Computed values

r2SCAN, from the Fermi surface predicts that Hf$_{2}$Sn [No. 62] has a mean plasma frequency of 2.20 eV.